r2SCAN+rVV10 with HSE06 band edges run on ZnSiO3(110) (C2/c)/BP(110) (F-43m) stack finished: valence offset (film less substrate) = -2.32 eV, conduction offset (film less substrate) = 1.28 eV
r2SCAN+rVV10 with HSE06 band edges run on I-43d Bi4Ge3O12(110) on Fm-3m Rb2S(110) finished: valence offset (film less substrate) = -1.38 eV, conduction offset (film less substrate) = 0.239 eV
r2SCAN+rVV10 with HSE06 band edges run on P4/nmm BiOI(001) on I-42d CuInSe2(110) finished: valence offset (film less substrate) = -1.53 eV, conduction offset (film less substrate) = -0.259 eV
r2SCAN+rVV10 with HSE06 band edges run on I-42d CuBSe2(101) on R3c BiAlO3(11-20) finished: valence offset (film less substrate) = 3.06 eV, conduction offset (film less substrate) = 1.72 eV